At the AMSET without the carriers' screening of phonons (r2SCAN's bands fitted to HSE06's, with spin-orbit coupling) level, copper tantalum telluride (Cu₃TaTe₄) in P4̄3m (temperature: 900, bands: hse06, carriers: electrons, doping: 19) shows a S (AMSET, ne = 10¹⁹ cm⁻³, T = 900 K) of -546 uV/K, an AMSET-calculated power factor (PF) at 900 K, maximised over electron concentration of 35.6 μW/(cm K²), an AMSET power factor at 900 K and optimal electron doping along the most favourable axis of 35.6 μW/(cm K²), an AMSET peak σS² along the most favourable axis divided by σS² along the least favourable axis at equal n-type doping and 900 K of 1.0 and a ZT at optimal n-type doping (T = 900 K, assumed κL) of 1.94.

At the AMSET without the carriers' screening of phonons (r2SCAN's bands fitted to HSE06's, with spin-orbit coupling) level, scheelite-type lead molybdate (temperature: 900, bands: hse06, carriers: electrons, doping: 19) shows a S (AMSET, ne = 10¹⁹ cm⁻³, T = 900 K) of -548 uV/K.